Y-Fe-Ni compound Y2FeNi (Amm2, No. 38) by r2SCAN + SOC → orbital contribution to the Ni magnetic moment with spins oriented along the c axis 0.040 μB, orbital magnetic moment of nickel with spins along the b axis 0.031 μB
C2H8BiGeNS4 (P2_1, No. 4) by r2SCAN+rVV10 → Bi 6p electron count per atom (filled states) 1.9, Bi 6p-band center vs. VBM (occupied states) -2.94 eV, Ge 4s electron count per atom (filled states) 1.2, Ge 4s-band center vs. VBM (occupied states) -9.72 eV, Ge 4p electron count per atom (filled states) 1.9, Ge 4p-band center vs. VBM (occupied states) -5.11 eV
RhPd14Cu (Amm2) by r2SCAN meta-GGA → Rh magnetic moment 1.33 μB, Cu magnetic moment 0.08 μB
Sc6Ge2SbS3 (C2/m) by r2SCAN meta-GGA (remark: metallic, and in good metals electrons carry most of the heat) → B/G ratio 1.54, vl 5.99 km s⁻¹, transverse sound velocity 3.54 km s⁻¹, mean sound speed 3.92 km s⁻¹, Debye temperature 428 K, κL,min 0.98 W m-1 K-1
Li3DySb2 (lithium dysprosium antimonide) (P-3m1, No. 164), zirconium replacing dysprosium, in the growth environment that most promotes this defect by r2SCAN with HSE06 band edges → defect formation energy E^f for a mid-gap Fermi level 0.60 eV
Sr2Pd3GaSi4 (P-4m2) by r2SCAN meta-GGA → size of the Ga NMR quadrupolar coupling CQ 19.0 MHz, highest NQR transition frequency for Ga 9.50 MHz
Ba2CaSe3 (P-3m1), at 600 K by r2SCAN+rVV10 → a-axis lattice thermal conductivity of a single 100 nm grain 1.6 W m-1 K-1, single-grain lattice thermal conductivity κl (b axis, 100 nm grain) 1.6 W m-1 K-1, phonon thermal conductivity in the c direction inside one 100 nm grain 1.4 W m-1 K-1
ThCr2Si2-type TlCo2Se2 (I4/mmm) by r2SCAN meta-GGA → selenium electric field gradient (Vzz) 7.26 ×10²¹ V/m², quadrupole asymmetry parameter for selenium 0.77
W2Cu5Pt7Ni2 (I-42m) by TASK → electronic density of states near the Fermi level (within about 0.4 eV) 0.622 states/eV per atom
SnGaPdIrSr (P4/nmm, No. 129) by r2SCAN meta-GGA → density of states at the Fermi level with spin-orbit coupling 0.46 per eV per atom
alpha-Al2O3 (R-3c), F on O's site next to a vacancy of Al by r2SCAN meta-GGA (remark: the host may rearrange around F_O–v_Al(+2); the host may rearrange around F_O–v_Al(+1)) → transition level ε(2+/1+) measured from the VBM -0.07 eV
CaIr4P3 (calcium iridium phosphide) (P4/mmm, No. 123) by r2SCAN meta-GGA → product of resistivity and electron mean free path along the least favourable axis 30.3 ×10⁻¹⁶ Ω m²
amorphous Ge28Se72 by r2SCAN+rVV10 (remark: a learned potential made the glass) → density d 4.19 g cm⁻³
Y3ScO6 (yttrium scandium oxide) (Cmc2_1, No. 36), magnesium replacing scandium, in the growth environment that most promotes this defect by r2SCAN with HSE06 band edges → formation energy E_f of the defect with charge +1 for a Fermi level at the top of the valence band 0.73 eV, formation energy E_f of the defect with charge 0 for a Fermi level at the top of the valence band 1.22 eV, formation energy E_f of the defect with charge -1 for a Fermi level at the top of the valence band 2.21 eV
Co-Rh compound Co5Rh (C2/m, No. 12) by r2SCAN meta-GGA → single-crystal elastic constant C11 315 GPa, single-crystal elastic constant C12 167 GPa, single-crystal elastic constant C13 151 GPa, single-crystal elastic constant C22 278 GPa, single-crystal elastic constant C23 179 GPa, single-crystal elastic constant C33 306 GPa
Ti-V-Ir compound Ti4VIr3 (I4/mmm, No. 139) by r2SCAN meta-GGA → single-crystal elastic constant C11 335 GPa, single-crystal elastic constant C12 160 GPa, single-crystal elastic constant C13 156 GPa, single-crystal elastic constant C33 369 GPa, single-crystal elastic constant C44 82.1 GPa
AgTiF5 (silver titanium fluoride) (C2/c, No. 15) by r2SCAN meta-GGA → ρ_calc 3.93 g cm⁻³
Mg-Cu-Ag-Al compound MgCuAgAl (F-43m, No. 216) by r2SCAN meta-GGA → L* 84, CIELAB red-green coordinate a* 0.00, CIELAB b* -8, CIELAB chroma C* 8
Sc-Cu-Au compound ScCu2Au8 (C2/m, No. 12) by r2SCAN meta-GGA → scandium electric field gradient (Vzz) -0.93 ×10²¹ V/m², quadrupole asymmetry parameter for scandium 0.31, size of the Sc NMR quadrupolar coupling CQ 4.94 MHz, highest NQR transition frequency for Sc 1.05 MHz, copper electric field gradient (Vzz) -0.65 ×10²¹ V/m², quadrupole asymmetry parameter for copper 0.04
RbSrCrCl6 (P-31c) by r2SCAN+U+rVV10 → effective mass of holes in the a–b plane 14 m_0, hole effective mass along the c axis 6.7 m_0
amorphous Al58Hf30La12 oxide by r2SCAN meta-GGA (remark: a learned potential made the glass) → static dielectric constant ε0 13.711
Y2RuRh3Si4 (yttrium ruthenium rhodium silicide) (P-4m2, No. 115) by r2SCAN meta-GGA → bare intraband plasma frequency ħω_p 4.10 eV, lowest unscreened intraband plasma energy over electric-field directions 3.79 eV, lowest plasmon energy ħω_pl 17.25 eV, fraction of incident sunlight absorbed by an opaque specimen 44 %, luminous transmittance T_lum for a 10 nm thin film 30 %, width of the hyperbolic frequency range 0.00 eV
FeAl2SnO6 (iron aluminum tin oxide) (P1, No. 1) by HSE06 hybrid DFT → maximum absolute local magnetic moment on Fe (atomic-sphere integration) 3.41 μB
cupric oxide (P3m1, No. 156) by r2SCAN+D3(BJ) (remark: doubtful: a missing or small moment may come from starting with too little spin, or none) → electronic density of states near the Fermi level (within about 0.4 eV) 1.076 states/eV per atom
trigonal GeO2(10-10) grown on orthorhombic Si2N2O(100) by r2SCAN+rVV10 with HSE06 band edges → valence-band offset (GeO2 minus Si2N2O) -1.48 eV, conduction-band offset (GeO2 minus Si2N2O) -2.70 eV
Ge2SiS4 (P2_1/c, No. 14), free carriers (electrons) by r2SCAN + SOC → maximum PF/τ at 300 K 21 ×10¹⁰ W/(m K² s), maximum PF/τ at 600 K 40 ×10¹⁰ W/(m K² s), maximum PF/τ at 900 K 48 ×10¹⁰ W/(m K² s)
RbAuO2 (Cmcm), electrons by HSE06 + SOC → maximum PF/τ at 300 K 14 ×10¹⁰ W/(m K² s), maximum PF/τ at 600 K 39 ×10¹⁰ W/(m K² s), maximum PF/τ at 900 K 53 ×10¹⁰ W/(m K² s)
α-sodium thioantimonate by r2SCAN meta-GGA → static dielectric constant κ 12.7
HgInGa4Se8 (mercury indium gallium selenide) (P-42m, No. 111) by DFT-LDA → electronic density of states near the Fermi level (within about 0.4 eV) 0.269 states/eV per atom
WCuO3F2 (P2_1/m, No. 11), 300 K by r2SCAN meta-GGA → κL along a 4.6 W m-1 K-1, lattice thermal conductivity along the b axis 2.5 W m-1 K-1, lattice thermal conductivity κl in the c direction 4.6 W m-1 K-1
HoCd3 (Cmcm) by r2SCAN meta-GGA → width of the hyperbolic frequency range 0.00 eV, ⟨ε2^inter⟩ (800–2500 nm) 37
α-quartz germanium dioxide (P3_121, No. 152), aluminum replacing germanium by HSE06 hybrid DFT → zero-phonon line (ZPL) for electron capture at q = 0 4.04 eV, lattice reorganization energy λ (e⁻ capture, initial q = 0) 1.29 eV, average phonon energy for electron capture in charge state 0 69 meV, lower limit on the Huang–Rhys factor for electron capture by a center of charge 0 18.6, configuration-coordinate crossing-point barrier for electron capture by the 0 charge state 1.45 eV, PL peak position for radiative electron capture by the 0 charge state 2.74 eV